Calculated properties

* Sr3CdO4 (Pm-3m): r²SCAN+rVV10 magnetic moment 0.00 μB/formula unit
* Y5Cu3 (P4/mmm): r2SCAN magnetic moment 0.00 μB/formula unit